Simulation summary

ordered Ta0.5Nb0.5C (space group #129), 2 + 2 superlattice by DFT-PBEsol => D_calc 11.27 g cm⁻³, mean NN distance 2.212 Å, a-axis length 3.142 Å, cell parameter along the c axis 8.896 Å, average distance from Ta to its 6 nearest neighbors 2.219 Å, average distance from Nb to its 6 nearest neighbors 2.226 Å
MgCdZnTe3 (space group P3m1) by DFT-PBEsol => volume 31.8 Å3/atom
GaAlTe3 (space group Pcca) by r2SCAN+rVV10 => formation energy from the elements -0.42 eV per atom
YNiMn2O6 (space group Pc) by DFT-r2SCAN => D_calc 5.75 g cm⁻³, cohesive energy (E_coh) 5.53 eV per atom, D(EF) 0.17 per eV per atom
TaMo3N4 (space group P-6m2) by r2SCAN+SOC => volume 10.2 Å3/atom
K2PdTeO5 (space group #74) by DFT-r2SCAN => magnetic moment 0.00 μB per atom
Ni9Zn7B4 (space group #6) by DFT-r2SCAN => mismatch between the occupied parts of the Ni d band and the palladium d band 0.23 eV
rock-salt rubidium chloride (space group #225) by DFT-PBE => mh* (harmonic average over directions) 1.894 m₀, Voigt–Reuss–Hill shear modulus 7.64 GPa, E_VRH 19.44 GPa, elastic modulus C11 31.79 GPa, elastic modulus C12 5.41 GPa [experimental value: shear modulus = 7.8 GPa, Young's modulus = 19 GPa (polycrystal, 298 K), C11 = 36.1 GPa (cubic, 298 K), C12 = 6.2 GPa (single crystal, 300 K)]
Ta2RuCu (space group I4/mmm) by AM05 => volume 14.9 Å3/atom
ZrWC2 (space group P-6m2) by PW91 => mean density of states in a window of roughly ±0.2 eV centred on EF 0.171 states/eV per atom, average Fermi velocity 4.864 10⁵ m/s
BaVO2N (space group #36) by DFT-PBE => D_calc 4.50 g cm⁻³, decomposition energy (negative if stable) 19 meV atom⁻¹, cohesive energy (E_coh) 5.96 eV per atom
Na3AuS2 (space group #72) by DFT-r2SCAN => D_calc 4.00 g cm⁻³, decomposition energy (negative if stable) 6 meV atom⁻¹, cohesive energy (E_coh) 3.15 eV per atom
IrAgNiAl3 (space group #99) by DFT-PBE => mean density of states in a window of roughly ±0.2 eV centred on EF 0.264 states/eV per atom
NaCoIn5 (space group #123) by DFT-r2SCAN => K0 50 GPa
Sc7U2S10 (space group #6) by DFT-r2SCAN => formation energy from the elements -2.07 eV per atom
CaNbF6 (space group Fm-3m) by DFT-r2SCAN => D_calc 2.70 g cm⁻³, cohesive energy (E_coh) 5.34 eV per atom
Heusler TmPd2Pb by DFT-PBE => elastic shear modulus 24.4 GPa, Young's modulus 68 GPa
CsCl-type TaW by DFT-PBE => mean density of states in a window of roughly ±0.4 eV centred on EF 0.717 states/eV per atom, ΔH_mix from the Im-3m end members W and Ta -95.50 meV atom⁻¹
lithium oxalate (space group #1) by DFT-r2SCAN => D_calc 2.14 g cm⁻³, cohesive energy (E_coh) 5.39 eV per atom
NaAu2TaS4 (space group #121) by r2SCAN+rVV10 => D_calc 7.00 g cm⁻³, cohesive energy (E_coh) 4.35 eV per atom
Zr2VRu3Si3 (space group #38), +2.4% biaxial strain in the (001) plane by MACE-MPA-0 (machine-learned potential) => volume 15.7 Å3/atom
LiYGe (space group P-62m) by DFT-r2SCAN => magnetic moment 0.00 μB per atom
Sb2SeTe2 (space group #160), 2D sheet, 3 layers by PET-OMat-S+D3(BJ) (machine-learned potential) => cleaving energy 0.42 J/m2
cadmium metagermanate ilmenite by DFT-r2SCAN => D_calc 6.83 g cm⁻³, decomposition energy (negative if stable) 10 meV atom⁻¹, cohesive energy (E_coh) 4.33 eV per atom [experimental value: CdGeO3 (diopside type, C2/c): density = 5.7 g/cm³ (direct density measurement)]